{"compound": "orthorhombic MgCu2In2", "space_group": "Pmmn", "method": "r²SCAN", "shear modulus [GPa]": 41.5, "Young's modulus [GPa]": 106, "Poisson ratio": 0.27, "density [g/cm³]": 6.89, "hydrostatic bulk modulus [GPa]": 77.4, "universal anisotropy index": 0.25}
{"compound": "monoclinic Ba2CaAs2", "space_group": "P21/c", "method": "r²SCAN+rVV10", "shear modulus [GPa]": 13.5, "Young's modulus [GPa]": 35.8, "Poisson ratio": 0.32, "density [g/cm³]": 4.39, "hydrostatic bulk modulus [GPa]": 33.3, "universal anisotropy index": 0.57}
{"compound": "tetragonal Rh3GaAl2", "space_group": "P4/mmm", "method": "r²SCAN", "shear modulus [GPa]": 104, "Young's modulus [GPa]": 268, "Poisson ratio": 0.29, "density [g/cm³]": 9.00, "hydrostatic bulk modulus [GPa]": 216, "universal anisotropy index": 0.04}
{"compound": "monoclinic Zn2NiMn3O8", "space_group": "C2/m", "method": "r²SCAN+U", "shear modulus [GPa]": 68.1, "Young's modulus [GPa]": 182, "Poisson ratio": 0.33, "density [g/cm³]": 5.47, "hydrostatic bulk modulus [GPa]": 180, "universal anisotropy index": 0.66}
{"compound": "orthorhombic La3Ni4P4", "space_group": "Immm", "method": "r²SCAN+rVV10", "shear modulus [GPa]": 73, "Young's modulus [GPa]": 183}
{"compound": "orthorhombic LaMn2PN", "space_group": "Cmcm", "method": "r²SCAN", "shear modulus [GPa]": 80.7, "Young's modulus [GPa]": 194, "Poisson ratio": 0.20, "density [g/cm³]": 6.27, "hydrostatic bulk modulus [GPa]": 108, "universal anisotropy index": 0.14}
{"compound": "tetragonal Cu3Au4Zn", "space_group": "I4/mmm", "method": "r²SCAN", "shear modulus [GPa]": 26.5, "Young's modulus [GPa]": 75.0, "Poisson ratio": 0.42, "density [g/cm³]": 14.7, "hydrostatic bulk modulus [GPa]": 151, "universal anisotropy index": 7.0}
{"compound": "CaZn3Al4", "space_group": "P4/mmm", "method": "r²SCAN", "shear modulus [GPa]": 43.2, "Young's modulus [GPa]": 108, "Poisson ratio": 0.25, "density [g/cm³]": 3.88, "hydrostatic bulk modulus [GPa]": 71.6, "universal anisotropy index": 0.30}
{"compound": "triclinic BaV8O16", "space_group": "P-1", "method": "r²SCAN+U", "shear modulus [GPa]": 52.5, "Young's modulus [GPa]": 140, "Poisson ratio": 0.34, "density [g/cm³]": 4.57, "hydrostatic bulk modulus [GPa]": 141, "universal anisotropy index": 2.6}
{"compound": "Ca13Y6F43", "space_group": "R3", "method": "r²SCAN", "shear modulus [GPa]": 40.7, "Young's modulus [GPa]": 106, "Poisson ratio": 0.31, "density [g/cm³]": 3.94, "hydrostatic bulk modulus [GPa]": 91.4, "universal anisotropy index": 0.19}
{"compound": "monoclinic BaAuScSe3", "space_group": "P21/m", "method": "r²SCAN+rVV10", "shear modulus [GPa]": 24.3, "Young's modulus [GPa]": 63.0, "Poisson ratio": 0.30, "density [g/cm³]": 6.74, "hydrostatic bulk modulus [GPa]": 50.6, "universal anisotropy index": 1.5}
{"compound": "tetragonal SrRh4In2Ge4", "space_group": "I-42m", "method": "r²SCAN", "shear modulus [GPa]": 67.1, "Young's modulus [GPa]": 171, "Poisson ratio": 0.27, "density [g/cm³]": 8.09, "hydrostatic bulk modulus [GPa]": 125, "universal anisotropy index": 0.20}
{"compound": "rhombohedral NiPt2In4", "space_group": "R-3m", "method": "r²SCAN", "shear modulus [GPa]": 21.4, "Young's modulus [GPa]": 60.0, "Poisson ratio": 0.40, "density [g/cm³]": 10.6, "hydrostatic bulk modulus [GPa]": 104, "universal anisotropy index": 1.9}
{"compound": "cubic HfPdZnIn", "space_group": "F-43m", "method": "r²SCAN", "shear modulus [GPa]": 34.7, "Young's modulus [GPa]": 95.9, "Poisson ratio": 0.38, "density [g/cm³]": 11, "hydrostatic bulk modulus [GPa]": 134, "universal anisotropy index": 4.3}
{"compound": "monoclinic Cu3(OH)2F4", "space_group": "P21/c", "method": "r²SCAN", "shear modulus [GPa]": 31.4, "Young's modulus [GPa]": 81.2, "Poisson ratio": 0.29, "density [g/cm³]": 4.49, "hydrostatic bulk modulus [GPa]": 61.6, "universal anisotropy index": 0.53}
{"compound": "monoclinic Ti6Ir5Zn", "space_group": "C2/m", "method": "r²SCAN", "shear modulus [GPa]": 75.8, "Young's modulus [GPa]": 204, "Poisson ratio": 0.34, "density [g/cm³]": 12.2, "hydrostatic bulk modulus [GPa]": 217, "universal anisotropy index": 0.58}
{"compound": "monoclinic MnH2CPO6", "space_group": "C2/m", "method": "r²SCAN+U", "shear modulus [GPa]": 17.2, "Young's modulus [GPa]": 47.0, "Poisson ratio": 0.37, "density [g/cm³]": 2.81, "hydrostatic bulk modulus [GPa]": 56.0, "universal anisotropy index": 7.5}
{"compound": "monoclinic Ba2FeScO5", "space_group": "P21/m", "method": "r²SCAN+U", "shear modulus [GPa]": 43.3, "Young's modulus [GPa]": 113, "Poisson ratio": 0.31, "density [g/cm³]": 5.43, "hydrostatic bulk modulus [GPa]": 91.8, "universal anisotropy index": 2.4}
{"compound": "tetragonal Tl4PbSe3", "space_group": "I4/mcm", "method": "r²SCAN+rVV10", "shear modulus [GPa]": 18.4, "Young's modulus [GPa]": 47.7, "Poisson ratio": 0.30, "density [g/cm³]": 9.27, "hydrostatic bulk modulus [GPa]": 38.9, "universal anisotropy index": 0.06, "expt.": "Tl4PbSe3 (tetragonal, P4/ncc): density 9.067 g/cm³ (calculated from lattice parameters, X-ray)"}
{"compound": "rhombohedral Ni4Ga3Ge", "space_group": "R3", "method": "r²SCAN", "shear modulus [GPa]": 75.1, "Young's modulus [GPa]": 196, "Poisson ratio": 0.30, "density [g/cm³]": 8.73, "hydrostatic bulk modulus [GPa]": 164, "universal anisotropy index": 0.05}
{"compound": "hexagonal yttrium scandate", "space_group": "P63/mmc", "method": "r²SCAN", "shear modulus [GPa]": 75.4, "Young's modulus [GPa]": 196, "Poisson ratio": 0.30, "density [g/cm³]": 4.47, "hydrostatic bulk modulus [GPa]": 164, "universal anisotropy index": 0.12, "expt.": "YScO3 (perovskite, Pnma): density 4.931 g/cm³ (from unit-cell volume)"}
{"compound": "Al3BC3", "space_group": "P63/mmc", "method": "r²SCAN", "shear modulus [GPa]": 62, "Young's modulus [GPa]": 166, "expt.": "Al3BC3 (phase not stated): shear modulus 64 GPa (ceramic), Young's modulus 163 GPa (ceramic)"}
{"compound": "triclinic C14H11N2O11Tb", "space_group": "P-1", "method": "r²SCAN+rVV10", "shear modulus [GPa]": 14.2, "Young's modulus [GPa]": 36.6, "Poisson ratio": 0.29, "density [g/cm³]": 2.38, "hydrostatic bulk modulus [GPa]": 23.0, "universal anisotropy index": 3.2}
{"compound": "monoclinic Ba2NbF8", "space_group": "Cm", "method": "r²SCAN", "shear modulus [GPa]": 28.2, "Young's modulus [GPa]": 72.4, "Poisson ratio": 0.28, "density [g/cm³]": 5.08, "hydrostatic bulk modulus [GPa]": 51.4, "universal anisotropy index": 1.4}